[rigid-ion Morse (force field)] MgO [P4_2/mnm]: unit cell volume = 100.9 Å³, number of formula units Z = 4
[GGA-PBE] LiAg3Ir2O6 [C2/m]: volume of the conventional unit cell (Z = 2) = 313.2 Å³
[r²SCAN+rVV10] Pr4SbTe3 [I4/mmm]: unit-cell volume = 523.0 Å³, number of formula units Z = 2
[GGA-PBEsol] Ga8AsN7 [P3m1]: unit-cell volume (16 atoms) = 200.0 Å³
[r²SCAN, at 300 K with vibrations] V2GeC [P6_3/mmc]: unit-cell volume = 94.88 Å³, number of formula units Z = 2, volume per atom = 11.86 Å³
[r²SCAN+rVV10] Th3IrTe2 [C2/m]: cell volume (24 atoms) = 735.1 Å³
[HSE] CaRh2O4 [Pnma]: cell volume V = 299.9 Å³, number of atoms in the cell = 28, volume per atom = 10.71 Å³
[r²SCAN+rVV10] Ti8Fe6IrRh [I4/mmm] (remark: doubtful): unit-cell volume = 430.2 Å³, number of atoms in the cell = 32, volume per atom = 13.44 Å³
[r²SCAN] CuPd2Te4 [C2/m]: cell volume V (14 atoms) = 323.3 Å³, volume per atom = 23.09 Å³
[r²SCAN+rVV10] LiMgCl3 [P21/m]: unit cell volume (10 atoms) = 200.2 Å³
[r²SCAN+U+rVV10] Cu7Al2O10 [P-1]: unit cell volume (Z = 2) = 383.4 Å³
[r²SCAN] Sc6PtAs2 [P-62m]: unit cell volume = 184.0 Å³, number of atoms in the cell = 9
[optB88-vdW] CdZn2SSe2 [I-4m2]: cell volume = 284.6 Å³, number of formula units Z = 2, volume per atom = 23.72 Å³
[rev-vdW-DF2] hexagonal YAlO3: unit cell volume = 118.6 Å³, number of formula units Z = 2
[r²SCAN] MnAuZn [I4mm]: unit-cell volume (6 atoms) = 94.20 Å³, volume per atom = 15.70 Å³
[r²SCAN+rVV10] SnMoS4 [P2/m]: volume of the conventional unit cell = 125.3 Å³, number of formula units Z = 1, volume per atom = 20.88 Å³
[MACE-MPA-0 (machine-learned potential)] HfCrCN [P3m1] (remark: not the ground state): unit cell volume (Z = 1) = 41.98 Å³, volume per atom = 10.49 Å³
[r²SCAN] In3N [Imm2]: volume of the unit cell (8 atoms) = 172.2 Å³
[PET-OMAD-S (machine-learned potential)] Hg4SSe2Te [Cm]: unit cell volume (16 atoms) = 467.9 Å³, volume per atom = 29.25 Å³
[r²SCAN+rVV10] LiZnN [F-43m]: volume of the unit cell = 114.1 Å³, number of atoms in the cell = 12
[GGA-PBEsol] Cu2TiS2Te [Imm2]: cell volume (12 atoms) = 244.4 Å³
[DFT-LDA] α-PbO2-type GeO2 [Pbcn]: unit cell volume = 108.7 Å³, number of atoms in the cell = 12
[r²SCAN+rVV10] RbPtH [P4/mmm]: unit cell volume = 62.19 Å³, number of formula units Z = 1
[rVV10] NbWMoTe6 [Cm]: volume of the conventional unit cell = 483.8 Å³, number of formula units Z = 2